Computed values

## trigonal InO<sub>3</sub>Si [P-31m, trigonal], (10-11) surface, top layer O, then O and In, from the bulk band edges
r2SCAN meta-GGA results
surface electron affinity: 3.51 eV

## orthorhombic CaO<sub>6</sub>Sn<sub>2</sub>Sr [Pmn2<sub>1</sub>, orthorhombic], (100) surface, top layer 2 O, then 2 Sn, from the bulk band edges
HSE06 hybrid DFT results
surface electron affinity: 3.29 eV

## monoclinic CuMg<sub>9</sub>O<sub>10</sub> [C2/m, monoclinic], (30-1) surface, top layer CuMg<sub>9</sub>O<sub>10</sub>, then CuMg<sub>9</sub>O<sub>10</sub>, from the bulk band edges
HSE06 hybrid DFT results
surface electron affinity: 1.99 eV

## phase II caesium nitrate, (11-20) surface, top layer 2 O, then O and Cs<sub>3</sub>N<sub>2</sub>O, from the bulk band edges
r2SCAN meta-GGA results
surface electron affinity: 2.27 eV

## BaAl4S7 [Pmn21], (100) surface, ending in half a plane of BaS over AlS2, from the bulk band edges
r2SCAN meta-GGA results
surface electron affinity: 2.16 eV

## Sr14Al8Ge3 [R-3], (10-11) surface, ending in SrAl (out of Sr3Al2) over Al, from the bulk band edges
r2SCAN meta-GGA results
surface electron affinity: 2.72 eV

## tetragonal AlInP<sub>2</sub> [P-4m2, tetragonal], (112) surface, top layer P, then InAl, from the bulk band edges
HSE06 hybrid DFT results
surface electron affinity: 3.54 eV

## monoclinic AlCu<sub>2</sub>GaS<sub>2</sub>Se<sub>2</sub> [C2, monoclinic], (11-1) surface, top layer Cu, then Se, from the bulk band edges
r2SCAN meta-GGA results
surface electron affinity: 3.94 eV

## triclinic CaFeLaO<sub>6</sub>Sb [P1, triclinic], (100) surface, top layer 2 O, then O, from the bulk band edges
HSE06 hybrid DFT results
surface electron affinity: 2.02 eV

## tetragonal BrSbSr<sub>2</sub> [I4<sub>1</sub>/amd, tetragonal], (101) surface, t<sub>film</sub> = 11.6 Å
r2SCAN meta-GGA results
surface electron affinity: 1.45 eV

## CaInBr3 [Cmcm], (110) surface, 8.0 Å film
HSE06 hybrid DFT results
surface electron affinity: 2.65 eV

## monoclinic Ba<sub>5</sub>Cd<sub>2</sub>O<sub>2</sub>Sb<sub>4</sub> [C2/m, monoclinic], (001) surface, top layer Cd, then Sb, from the bulk band edges
HSE06 hybrid DFT results
surface electron affinity: 3.55 eV